DFT results

NbTaMo2O8 (space group Cmm2) was studied in LDA, where its conventional cell volume (24 atoms) equals 266.3 Å³. Within r²SCAN, Hg2SeTe (space group R3m) is found to have a conventional cell volume (hexagonal axes) of 391.2 Å³ and a number of formula units Z of 3. Within HSE, SrBaNF (space group R3m) is found to have a conventional cell volume (hexagonal axes, Z = 3) of 250.8 Å³. Within GGA-PBE, La3Ni2Ga9 (space group Immm) is found to have a conventional cell volume of 546.3 Å³, a number of formula units Z of 2 and a volume per atom of 19.51 Å³. AlCuPt (space group P3m1) was studied in GGA-PBE, where its conventional cell volume (3 atoms) equals 43.27 Å³. Within GGA-PBEsol, ZnYPO (space group P4/nmm) is found to have a conventional cell volume of 126.8 Å³ and a number of atoms in the cell of 8. Within HSE06+D3, IrSbS3 (space group Pnma) is found to have a conventional cell volume (20 atoms) of 371.0 Å³ and a volume per atom of 18.55 Å³. PbTi2Zr2Sb (space group I4mm) was studied in r²SCAN, where its conventional cell volume equals 253.2 Å³ and its number of atoms in the cell equals 12. Ga2CuRh4Cr (space group P4/mmm) was studied in PET-OMat-S (machine-learned potential), where its conventional cell volume equals 108.9 Å³ and its number of formula units Z equals 1. HfZrTi2N4 (space group Cccm) was studied in GGA-PBE, where its conventional cell volume equals 346.5 Å³, its number of formula units Z equals 4 and its volume per atom equals 10.83 Å³. cubic zinc indium sulfide (space group Fd-3m) was studied in PET-OMAD-S (machine-learned potential), where its conventional cell volume equals 1185 Å³, its number of formula units Z equals 8 and its volume per atom equals 21.16 Å³. InNi2Tm2 (space group Cmmm) was studied in r²SCAN, where its conventional cell volume equals 193.3 Å³ and its number of formula units Z equals 2. NbTaC2 (space group R-3m) was studied in r²SCAN, where its conventional cell volume (hexagonal axes, 12 atoms) equals 134.2 Å³. Sn3Te (space group P4/mmm) was studied in GGA-PBEsol, where its conventional cell volume equals 116.6 Å³, its number of atoms in the cell equals 4 and its volume per atom equals 29.16 Å³. zinc chloride (space group Ibam) was studied in PBE+D3(BJ), where its conventional cell volume equals 310.9 Å³ and its number of formula units Z equals 4. LiRbI2 (space group P4/mmm) was studied in GGA-PBEsol, where its conventional cell volume (4 atoms) equals 158.9 Å³.